[HSE06 fit to orders] CrFeMgO4 (Imma), transition: Curie: paramagnetic Curie temperature θp by energy-mapping analysis with HSE06 = -122 K